DFT results

According to PBEsol+U, In6WO12 (R-3) has a unit cell volume (hexagonal axes) of 704.5 Å³, a number of atoms in the cell of 57 and a volume per atom of 12.36 Å³.

According to PBEsol, Cu3AsS4 (Pm) has a unit cell volume of 144.6 Å³ and a number of atoms in the cell of 8.

According to mBEEF, Cs2TiCl6 (Fm-3m) has a unit cell volume of 1157 Å³, a number of atoms in the cell of 36 and a volume per atom of 32.14 Å³.

According to r2SCAN, InAlPAs (P222_1) has a unit cell volume (8 atoms) of 193.2 Å³ and a volume per atom of 24.15 Å³.

According to HSE03, Ga3Ge (Fm-3m) has a unit cell volume of 299.5 Å³ and a number of formula units Z of 4.

According to PET-OMAD-S (machine-learned potential), K4TeSe (P4/mmm) has a unit cell volume (6 atoms) of 241.9 Å³.

At the PBEsol level, Mg2Au2Ag (P4/mbm) shows a unit cell volume of 180.8 Å³, a number of formula units Z of 2 and a volume per atom of 18.08 Å³.

According to r2SCAN, LaEuPd4P4 (P4/mmm) has a unit cell volume (10 atoms) of 173.8 Å³.

According to PBE, Ga2Al2AsP3 (Fmm2) has a unit cell volume (32 atoms) of 688.7 Å³.

At the HISS level, Nb3B2 (P4/mbm) shows a unit cell volume (Z = 2) of 124.8 Å³.

At the r2SCAN level, Ta2BC (Cmcm) shows a unit cell volume of 181.1 Å³ and a number of atoms in the cell of 16.

According to PBEsol, Hf2Au2In (P4_2/mnm) has a unit cell volume (20 atoms) of 389.9 Å³.